Calculated properties

At the RPBE level, a (010) slab of Ni₂Co₂SmSb [Cmmm] shows an adsorption energy of intact CO (RPBE) of -1.51 eV.